Calculated properties

lanthanum gold zinc germanide (La₂Au₄Zn₃Ge) (P4̄m2) by r²SCAN -> unit cell volume (10 atoms) 207.1 Å³
zirconium iron silicide (Zr₆FeSi₂) (P6̄2m) by r²SCAN -> cell volume 175.5 Å³, number of formula units Z 1
Ir10NiAg (I4/mmm) by GGA-PBEsol -> cell volume 335.6 Å³, number of atoms in the cell 24
Sn₃Ge₄Se₄Te₃ (R3m) by GGA-PBEsol -> cell volume V (hexagonal axes, 42 atoms) 1074 Å³
NbWMo₂ intermetallic (Cmmm) by GGA-PBEsol -> volume of the conventional unit cell (Z = 2) 127.2 Å³
Ti₂Co₃NiSiGe₃ (P1) by PET-OMat-S (machine-learned potential) -> cell volume V 137.7 Å³, number of formula units Z 1
CrMn₆SbO₁₂ (C2/m) by PBE+U -> cell volume V 434.0 Å³, number of formula units Z 2
GaBi₃ intermetallic (R3̄m) by r2SCAN+rVV10 -> volume of the conventional unit cell (hexagonal axes) 354.5 Å³, number of formula units Z 3
tungsten molybdenum nitride (WMo₂N₆) (P6̄2m) by r²SCAN -> unit cell volume 85.23 Å³, number of atoms in the cell 9, volume per atom 9.470 Å³
BaFe2Se3 (Pnma) by revPBE+D3 -> cell volume 561.1 Å³, number of atoms in the cell 24, volume per atom 23.38 Å³
hafnium sulfide (HfS₃) (P2₁/m) by rev-vdW-DF2 -> unit cell volume 162.8 Å³, number of atoms in the cell 8
SnGe₅C₂ (P3m1) by rev-vdW-DF2 -> volume of the conventional unit cell 161.8 Å³, number of atoms in the cell 8